First-principles data

Crystal	Space group	Theory	Remark	Result
LaScInN3	Imm2	PET-OMAD-S (machine-learned potential)	doubtful: it relaxed to a cell whose proportions differ from the given one's by over 8%	unit cell volume 178.2 Å³; number of atoms in the cell 12; volume per atom 14.85 Å³
Zr4SnC2Sb	Amm2	MACE-MPA-0 (machine-learned potential)	-	unit cell volume 285.7 Å³; number of atoms in the cell 16
YHfTiIr2 intermetallic	F222	optB88-vdW	-	unit cell volume (Z = 4) 410.7 Å³
potassium hexachlorohafnate (K2HfCl6)	P21/c	r2SCAN+rVV10	-	unit cell volume 491.9 Å³; number of atoms in the cell 18
CsAuTe (cesium gold telluride)	Pmma	r2SCAN+rVV10	-	unit cell volume 233.3 Å³; number of atoms in the cell 6
MnNiAs (manganese nickel arsenide)	P4/nmm	PBE	-	unit cell volume 81.48 Å³; number of atoms in the cell 6
aluminum selenide (Al2Se3)	I41md	PBEsol	-	unit cell volume 543.6 Å³; number of atoms in the cell 20
Mg2Sn3O8	C2/m	PBEsol	-	unit cell volume 325.3 Å³; number of formula units Z 2
Hf2Ag3B3 (hafnium silver boride)	Cmcm	r²SCAN	-	unit cell volume (Z = 4) 428.5 Å³; volume per atom 13.39 Å³
Nb15MoO40F	C2	r²SCAN	-	unit cell volume 1589 Å³; number of formula units Z 2; volume per atom 13.94 Å³
LiNbFeSn intermetallic	F-43m	r²SCAN	-	unit cell volume (16 atoms) 229.2 Å³; volume per atom 14.33 Å³
Sc3GeN2	C2/m	r²SCAN	-	unit cell volume 339.6 Å³; number of formula units Z 4